## orthorhombic MnAsO4 [Cmcm, orthorhombic]
DFT-r2SCAN results
remark: the magnetic order is undecided
total magnetic moment per atom: 0.00 μB/atom

## triclinic Cs2SrSn4Se10 [P1, triclinic]
r2SCAN+rVV10 results
total magnetic moment per atom: 0.00 μB/atom

## tetragonal CuInSi2P4 [I-4, tetragonal]
DFT-r2SCAN results
total magnetic moment per atom: 0.00 μB/atom

## hexagonal CaAu5 [P6/mmm, hexagonal]
DFT-r2SCAN results
total magnetic moment per atom: 0.00 μB/atom

## triclinic VOICl6 [P-1, triclinic]
r2SCAN+D4 results
total magnetic moment per atom: 0.00 μB/atom

## rhombohedral MgCo4P [R3m, rhombohedral]
DFT-r2SCAN results
total magnetic moment per atom: 0.92 μB/atom

## monoclinic YWCo3B4 [P21/m, monoclinic]
DFT-r2SCAN results
total magnetic moment per atom: 0.00 μB/atom

## tetragonal SrCuSeF [P4/nmm, tetragonal]
DFT-HSE06 results
total magnetic moment per atom: 0.00 μB/atom